DFT results

When Ni3(P2O7)2 in P21/c is calculated with HSE06, the calculated lowest direct bandgap is 1.04 eV.
When SrLaZnNbO6 in P1 is calculated with PBEsol, the formation energy is -2.83 eV/atom.